{"compound": "ordered Ba0.5Ca0.5CoF4", "space_group": "P-1, no. 2", "method": "r2SCAN+U", "electron density of states mass [m_e]": 15, "effective density of conduction states at 300 K [per cm³]": 1.4e+21, "distance to the next conduction band of its spin [eV]": 0.01, "hole density of states mass [m_e]": 43, "effective density of valence states at 300 K [per cm³]": 7e+21, "distance to the next valence band of its spin [eV]": 0.00}